Simulation summary

compound & space group & functional & result \\
\hline
NaInSe$_{2}$ & R-3m & r2SCAN & conventional cell volume (hexagonal axes, Z = 3) 288.9 Å³ \\
Sr$_{2}$CdAg$_{4}$Ga$_{3}$ & P-4m2 & r2SCAN & conventional cell volume (10 atoms) 225.7 Å³; volume per atom 22.57 Å³ \\